Calculated properties

We ran HSE06@PBE on Li2SiO3 [Cmc21] (+3.6% uniaxial strain along [010]) and found that its calculated bandgap is 6.92 eV.

We ran r2SCAN+rVV10 on PuCl$_{2}$ [P$\bar{3}$m1] and found that its magnetic polarization J is 0.89 T and its DOS spin polarization at E$_{F}$ is 100 %.

We ran DFT (r2SCAN) on Pu$_{5}$Ru$_{3}$ [I4/mcm] and found that its unsigned on-site spin magnetic moment (Pu, w/ SOC) is 4.50 μB and its net spin magnetisation including spin-orbit coupling is 24.22 μB per formula unit.

We ran PET-OMat-S (machine-learned potential) on ZnAu$_{2}$Al [P4/mmm] (remark: doubtful: it relaxed to a cell whose proportions differ from the given one's by over 8%) and found that its lowest zone-centre optic mode frequency (negative when imaginary) is 40.80 1/cm.